First-principles data

1. Ge₄TeSe₃ (space group Pmn2₁): r2SCAN+rVV10 crystal density 5.62 g/cm³, decomposition energy (negative if stable) 69 meV per atom, E_coh 3.49 eV atom⁻¹
2. CaLaNi₂ (space group Amm2): r2SCAN crystal density 5.51 g/cm³, decomposition energy (negative if stable) 40 meV per atom, E_coh 4.00 eV atom⁻¹, DOS at the Fermi level 0.71 per eV per atom
3. InSb (indium antimonide) (space group P3̄m1): r2SCAN+rVV10 crystal density 5.61 g/cm³, decomposition energy (negative if stable) 54 meV per atom, E_coh 2.87 eV atom⁻¹, DOS at the Fermi level 0.03 per eV per atom; vs observed: InSb (F-43m): cohesive energy = 523 kJ/mol (enthalpy of atomization); InSb (zincblende, F-43m): density = 5780 kg/m³ (298 K)
4. Zr₁₉.₅Al₁₆.₆O₆₃.₉ glass: r2SCAN+rVV10 (remark: a learned potential made the glass) mass per unit volume 4.572 g/cm³, modulus of elasticity in tension 142.822 GPa, cation coordination number (mean) 5.648, average bond length 2.011 Å, ΔE_f -3.468 eV atom⁻¹
5. Zn₂Sn₂As₃N (space group C2): r2SCAN crystal density 5.81 g/cm³, decomposition energy (negative if stable) 92 meV per atom, E_coh 2.98 eV atom⁻¹
6. Ti₂W₇N₁₀ (space group P4/mmm): r2SCAN crystal density 12.10 g/cm³, E_coh 6.70 eV atom⁻¹, DOS at the Fermi level 0.19 per eV per atom
7. TlHgSbTe₃ (space group Cmc2₁): r2SCAN+rVV10 crystal density 7.85 g/cm³, decomposition energy (negative if stable) 19 meV per atom, E_coh 2.43 eV atom⁻¹
8. IrCuSn₂ (space group P3̄m1): r2SCAN+rVV10 crystal density 10.81 g/cm³, E_coh 4.83 eV atom⁻¹, DOS at the Fermi level 0.417 per eV per atom
9. CaNiGe₂ (space group Cmcm): r2SCAN crystal density 5.57 g/cm³, decomposition energy (negative if stable) -12 meV per atom, E_coh 4.19 eV atom⁻¹, DOS at the Fermi level 0.42 per eV per atom
10. CsCu₅S₃ (space group Pmma): r2SCAN crystal density 5.39 g/cm³, decomposition energy (negative if stable) 11 meV per atom, E_coh 3.70 eV atom⁻¹
11. RaAg₂SnS₄ (space group I222): r2SCAN crystal density 5.41 g/cm³, decomposition energy (negative if stable) -48 meV per atom, E_coh 3.68 eV atom⁻¹
12. YCoCH (space group P42/mmc): r2SCAN crystal density 5.87 g/cm³, E_coh 5.05 eV atom⁻¹, DOS at the Fermi level 0.151 per eV per atom
13. Co₆Ni₈CuGa (space group I4/mmm): r2SCAN crystal density 9.11 g/cm³, decomposition energy (negative if stable) 69 meV per atom, E_coh 4.54 eV atom⁻¹, DOS at the Fermi level 0.70 per eV per atom
14. Ca₂CoIr₃ (space group R3̄m): r2SCAN crystal density 11.5 g/cm³
15. amorphous Si94Sr6 oxide: a learned potential density (d) 2.344 g/cm³, number density n 66.211 atoms/nm³, mean coordination number (CN) of cations 4.151
16. P₄S₅ (tetraphosphorus pentasulfide) (space group P2₁): r2SCAN+rVV10 crystal density 2.20 g/cm³, decomposition energy (negative if stable) 8 meV per atom, E_coh 3.48 eV atom⁻¹; vs observed: density = 2.17 g/cm³ (α)
17. Mg₃TeO₆ (magnesium orthotellurate) (space group R3): r2SCAN crystal density 4.68 g/cm³, decomposition energy (negative if stable) 11 meV per atom, E_coh 4.78 eV atom⁻¹; vs observed: Mg3TeO6 (rhombohedral Mg3TeO6 type, R-3): density = 4.47 g/cm³ (X-ray density)
18. RbNaRuF6 (space group P312): PBEsol crystal density 3.259 g/cm³, mean distance to the closest neighbouring atom 2.066 Å, cell parameter a 5.718 Å, lattice constant c 5.822 Å, average distance from the Ru site to its 6 nearest neighbors 1.926 Å
19. amorphous Fe60Co29Nb11: r2SCAN (remark: a learned potential made the glass) mass per unit volume 8.166 g/cm³, mean number of nearest neighbours 12.69, average bond length 2.613 Å, ΔE_f 0.096 eV atom⁻¹
20. KCu₄S₃ (space group P4/mmm): r2SCAN crystal density 4.68 g/cm³, decomposition energy (negative if stable) 3 meV per atom, E_coh 3.68 eV atom⁻¹, DOS at the Fermi level 0.42 per eV per atom; vs observed: density = 4.565 g/cm³ (tetragonal, X-ray density)
21. Al₂GaP₂As (space group I4mm): r2SCAN crystal density 4.244 g/cm³, mean distance to the closest neighbouring atom 2.536 Å, cell parameter a 3.628 Å, lattice constant c 15.49 Å, average distance from the Al site to its 6 nearest neighbors 2.561 Å
22. Th2B2C3 (space group Pnnm): r2SCAN crystal density 9.02 g/cm³, decomposition energy (negative if stable) -23 meV per atom, E_coh 7.27 eV atom⁻¹, DOS at the Fermi level 0.18 per eV per atom
23. Aurivillius-phase barium bismuth tantalate (space group I4/mmm): r2SCAN crystal density 9.18 g/cm³, decomposition energy (negative if stable) 17 meV per atom, E_coh 5.99 eV atom⁻¹
24. In₂₃.₂Si₉.₅Ga₅.₃O₆₁.₉ glass: r2SCAN+rVV10 (remark: a learned potential made the glass) mass per unit volume 5.577 g/cm³, modulus of elasticity in tension 92.311 GPa, cation coordination number (mean) 5.070, average bond length 2.016 Å, ΔE_f -2.143 eV atom⁻¹